L12 In3Y ((001)-plane biaxial strain: +0.5%) was studied in PET-OMat-S (machine-learned potential), where its minimum optical phonon frequency ω_min at the Γ point (imaginary modes negative) equals 84.81 cm^-1.
tetragonal ZnSr2P2 [I4/mmm] was studied in PET-MAD-S 1.6 (machine-learned potential), where its minimum optical phonon frequency ω_min at the Γ point (imaginary modes negative) equals 58.36 cm^-1.
hexagonal Cu2InSb [P-6m2] was studied in PET-MAD-S 1.6 (machine-learned potential), where its minimum optical phonon frequency ω_min at the Γ point (imaginary modes negative) equals 98.51 cm^-1.
cubic Pt2Sc [Fd-3m] was studied in PBEsol, where its minimum optical phonon frequency ω_min at the Γ point (imaginary modes negative) equals -58.46 cm^-1.
NiCuAl2 [P4/mmm] was studied in PBEsol, where its minimum optical phonon frequency ω_min at the Γ point (imaginary modes negative) equals 83.82 cm^-1, its e-ph resistivity at 300 K (I ∥ ab) equals 6.141 μΩ-cm, its 300 K lattice-scattering resistivity along c equals 6.411 μΩ-cm, its electron-phonon coupling strength λ equals 0.248 and its electron mean free path at 300 K equals 20.06 nm.
Within GFN1-xTB (tight binding), fluorite-type cobalt disilicide [Fm-3m] ([110] axis strained by +2%, remaining dimensions unchanged) is found to have a minimum optical phonon frequency ω_min at the Γ point (imaginary modes negative) of 278.2 cm^-1.
Within PBE+D3, trigonal magnesium germanium nitride [P3m1] is found to have a minimum optical phonon frequency ω_min at the Γ point (imaginary modes negative) of 151.9 cm^-1.
Within PET-MAD-S 1.6 (machine-learned potential), hexagonal RuZr2N [P63/mmc] is found to have a minimum optical phonon frequency ω_min at the Γ point (imaginary modes negative) of 53.37 cm^-1.
Within PBE, rock-salt lithium iodide ([001] axis strained by +2%, remaining dimensions unchanged) is found to have a minimum optical phonon frequency ω_min at the Γ point (imaginary modes negative) of 46.43 cm^-1.
Within PBEsol, tetragonal Ga2InSb3 [I-4m2] ((100)-plane biaxial strain: -1.2%) is found to have a minimum optical phonon frequency ω_min at the Γ point (imaginary modes negative) of 38.65 cm^-1.
Within PBEsol, rock-salt CaO [Fm-3m] (-1.6% uniaxial strain along [111]) is found to have a minimum optical phonon frequency ω_min at the Γ point (imaginary modes negative) of 280.1 cm^-1.
Within PBEsol, orthorhombic ordered Sc0.6In0.4N [Immm] is found to have a minimum optical phonon frequency ω_min at the Γ point (imaginary modes negative) of 112.1 cm^-1.
Be [P63/mmc] (at 10 GPa) was studied in MACE-MPA-0 (machine-learned potential), where its minimum optical phonon frequency ω_min at the Γ point (imaginary modes negative) equals 507.3 cm^-1.
Within PBEsol, hexagonal lithium peroxide [P63/mmc] (at a pressure of 1.5 GPa) is found to have a minimum optical phonon frequency ω_min at the Γ point (imaginary modes negative) of 136.4 cm^-1, a directionally averaged lattice thermal conductivity κ_L at 300 K of 6.835 W/m·K, an in-plane (⊥ c) lattice thermal conductivity at 300 K of 7.495 W/m·K, a c-axis component of the lattice thermal conductivity tensor at 300 K of 5.513 W/m·K and a direction-averaged lattice contribution to the thermal conductivity at 300 K with every element isotopically pure of 6.901 W/m·K.
Within MACE-MPA-0+D3(BJ) (machine-learned potential), rhombohedral TlNaSe2 [R-3m] is found to have a minimum optical phonon frequency ω_min at the Γ point (imaginary modes negative) of 68.09 cm^-1.
Within PBEsol, Cs2GeCl6 [Fm-3m] is found to have a minimum optical phonon frequency ω_min at the Γ point (imaginary modes negative) of 50.54 cm^-1.
Within PET-OMat-S (machine-learned potential), rhombohedral GaScY2N4 [R-3m] is found to have a minimum optical phonon frequency ω_min at the Γ point (imaginary modes negative) of 60.71 cm^-1.
tetragonal Al5RhTa2 [P4/mmm] was studied in r2SCAN, where its minimum optical phonon frequency ω_min at the Γ point (imaginary modes negative) equals 85.34 cm^-1.
Within PET-OMat-S (machine-learned potential), NbSiC2 [P-4m2] is found to have a minimum optical phonon frequency ω_min at the Γ point (imaginary modes negative) of 201.6 cm^-1.
V2WCN2 [P3m1] was studied in PET-MAD-S 1.6 (machine-learned potential), where its minimum optical phonon frequency ω_min at the Γ point (imaginary modes negative) equals 167.9 cm^-1.
Within PBEsol, orthorhombic ordered Mo0.5W0.5Si2 [Cmmm] is found to have a minimum optical phonon frequency ω_min at the Γ point (imaginary modes negative) of 176.2 cm^-1, an electron-phonon coupling strength λ of 0.090 and an electron mean free path at 300 K of 39.59 nm.
Within PET-OMat-S (machine-learned potential), TiWRuNi [F-43m] is found to have a minimum optical phonon frequency ω_min at the Γ point (imaginary modes negative) of 65.81 cm^-1.
rhombohedral In3Al2As4Bi [R3m] was studied in MACE-MPA-0 (machine-learned potential), where its minimum optical phonon frequency ω_min at the Γ point (imaginary modes negative) equals 23.36 cm^-1.
antifluorite potassium oxide was studied in PBEsol, where its minimum optical phonon frequency ω_min at the Γ point (imaginary modes negative) equals 155.6 cm^-1, its directionally averaged lattice thermal conductivity κ_L at 300 K equals 3.435 W/m·K and its direction-averaged lattice contribution to the thermal conductivity at 300 K with every element isotopically pure equals 3.446 W/m·K.
tetragonal Cu2AgPt [I-4m2] was studied in EAM (force field), where its minimum optical phonon frequency ω_min at the Γ point (imaginary modes negative) equals 130.3 cm^-1.
tetragonal AlTiN2 [P4/mmm] was studied in PBEsol, where its minimum optical phonon frequency ω_min at the Γ point (imaginary modes negative) equals 283.2 cm^-1.
Within PBEsol, trigonal lanthanum oxyselenide [P-3m1] (+1.5% strain applied along the [0001] axis) is found to have a minimum optical phonon frequency ω_min at the Γ point (imaginary modes negative) of 102.5 cm^-1, a directionally averaged lattice thermal conductivity κ_L at 300 K of 9.920 W/m·K, an in-plane (⊥ c) lattice thermal conductivity at 300 K of 10.81 W/m·K, a c-axis component of the lattice thermal conductivity tensor at 300 K of 8.145 W/m·K and a direction-averaged lattice contribution to the thermal conductivity at 300 K with every element isotopically pure of 10.15 W/m·K.
hexagonal gallium phosphide [P63mc] (with the lattice vectors of GaAs) was studied in SevenNet-l3i5+D3(BJ) (machine-learned potential), where its minimum optical phonon frequency ω_min at the Γ point (imaginary modes negative) equals 91.17 cm^-1.
Within EAM (force field), orthorhombic Al9Ta2Ti [Fmmm] ((001) plane strained biaxially by +1.5%, remaining dimensions unchanged) is found to have a minimum optical phonon frequency ω_min at the Γ point (imaginary modes negative) of -33.47 cm^-1.
trigonal Nb2TaC3 [P-3m1] was studied in PET-MAD-S 1.6 (machine-learned potential), where its minimum optical phonon frequency ω_min at the Γ point (imaginary modes negative) equals 87.81 cm^-1.
TiAgAl [I4mm] was studied in MACE-MPA-0 (machine-learned potential), where its minimum optical phonon frequency ω_min at the Γ point (imaginary modes negative) equals 123.9 cm^-1.
Within MACE-MPA-0 (machine-learned potential), rhombohedral cadmium metagermanate [R-3c] is found to have a minimum optical phonon frequency ω_min at the Γ point (imaginary modes negative) of 35.56 cm^-1.